DFT results

formula & symmetry & functional & result \\
\hline
ordered Cs0.75K0.25H & Cmmm & PET-OMat-S (machine-learned potential) & unit cell volume (16 atoms) 492.6 Å³ \\
CdZnBr2I2 & Pmm2 & PBE+D3(BJ) & volume of the unit cell 204.8 Å³; number of formula units Z 1; volume per atom 34.14 Å³ \\
cubic double perovskite ScPb2TaO6 & - & MACE-MPA-0 (machine-learned potential) & cell volume V (Z = 4) 554.3 Å³; volume per atom 13.86 Å³ \\
AgCuGa2O4 & P-6m2 & r2SCAN-L & unit-cell volume 93.05 Å³; number of formula units Z 1 \\
zinc-blende AlP & F-43m & LAK & conventional cell volume 166.1 Å³; number of formula units Z 4 \\
ordered Na0.5Li0.5BO2 & Pc & SevenNet-l3i5 (machine-learned potential) & cell volume (16 atoms) 179.9 Å³ \\
CsCl-type ruthenium monosilicide & - & PET-MAD-S 1.6 (machine-learned potential) & unit cell volume (2 atoms) 24.75 Å³; volume per atom 12.37 Å³ \\
rocksalt gallium(III) arsenide & - & r2SCAN & unit cell volume 151.3 Å³; number of atoms in the cell 8 \\